Compound; Symmetry; System; Functional; Remark; Result
SrCa2BN3; P4/mmm; electrons; HSE06 with spin–orbit coupling; -; "Seebeck coefficient α for a doping density of 1e+18/cm³ at 600 K -464 uV/K; Seebeck coefficient α for a doping density of 1e+19/cm³ at 600 K -270 uV/K; Seebeck coefficient α for a doping density of 1e+20/cm³ at 600 K -105 uV/K"
wolframite-type MgMoO4; P2/c; biaxial ε_∥ = -2.4%, (001) plane; DFT (r2SCAN); -; "cell length a 4.577 angstrom; unit-cell edge length b 5.563 angstrom; unit-cell parameter c 4.969 angstrom; theoretical density 4.836 g/cc; mean NN distance 1.848 angstrom; smallest first-neighbour distance of oxygen 1.770 angstrom"
K2NiAs2; Cmcm; -; r2SCAN+rVV10; -; "mean Bader charge on potassium atoms 0.76 e; mean Bader charge on nickel atoms -0.01 e; mean Bader charge on arsenic atoms -0.75 e"
ZrN; P6_3/mmc; neutral N vacancy defect, N-rich chemical potentials; DFT (r2SCAN); -; energy of formation 4.25 eV
ordered Ga0.5Al0.5As0.75P0.25; Cmm2; -; DFT-PBEsol; -; atomic volume 22.1 Å^3/atom
Ba2MnZrSe5; Cmc2_1; -; r2SCAN+rVV10; -; "elastic modulus c44 19.1 GPa; elastic modulus c55 31.3 GPa; elastic modulus c66 27.9 GPa"
non-crystalline Te–O (33.3 at.% Te and 66.7 at.% O); -; Li interstitial defect; hybrid DFT (HSE06); "this method missed its lab check; a learned potential made the glass; only 2 of 6 sites gave a value"; standard deviation of the site distribution of vertical levels for the 0 to +1 transition, referenced to the valence band top 0.21 eV
BiInNbO6; P4_2nm; -; DFT (r2SCAN); -; "Bi 6s projected DOS at the Fermi level (states/eV per Bi atom) 0.36; Bi 6p projected DOS at the Fermi level (states/eV per Bi atom) 0.028; In 5s projected DOS at the Fermi level (states/eV per In atom) 0.010; In 5p projected DOS at the Fermi level (states/eV per In atom) 0.014; Nb 4d projected DOS at the Fermi level (states/eV per Nb atom) 0.18; O 2p projected DOS at the Fermi level (states/eV per O atom) 0.15"
Ti2(SO4)3; P-1; -; hybrid DFT (HSE06); -; maximum absolute site-projected moment within Ti spheres 0.73 μ_B
Cs2Co3S4; Ibam; -; DFT (r2SCAN); -; "B/G 1.71; longitudinal wave speed c_L 3.75 km/s; shear-wave speed c_s 2.15 km/s; v_m 2.39 km/s; Debye temperature 244 K; κ_L,min 0.53 W/(m K)"
SrY2Te4; Cmcm; -; r2SCAN+rVV10; -; "elastic shear modulus 21.7 GPa; modulus of elasticity 56.2 GPa; Poisson's ratio σ 0.29; theoretical density 5.39 g/cc; incompressibility K 45.1 GPa; universal elastic anisotropy index 0.47"
BaFe2(P2O7)2; C2/c; -; r2SCAN+U; -; "mean Bader charge on barium atoms 1.71 e; mean Bader charge on iron atoms 2.09 e; mean Bader charge on phosphorus atoms 3.88 e; mean Bader charge on oxygen atoms -1.53 e"
Ni6InSi; P4/mmm; -; DFT (r2SCAN); -; "shortest Ni–Ni bond length 2.41 angstrom; d_NN(Ni–Si) 2.41 angstrom; d_NN(Ni–In) 2.55 angstrom"
Mg2ZrIn3; Cmmm; -; DFT (r2SCAN); -; "elastic modulus c11 124 GPa; elastic modulus c12 38.8 GPa; elastic modulus c13 44.6 GPa; elastic modulus c22 113 GPa; elastic modulus c23 49.0 GPa; elastic modulus c33 121 GPa"
ordered LiZnAs0.5P0.5; Cm; ε_[100] = +2.4%, uniaxial; hybrid DFT (HSE06); -; theoretical energy gap 1.70 eV
TiF4; I4/mmm; -; hybrid DFT (HSE06); -; theoretical band gap of the monolayer 5.46 eV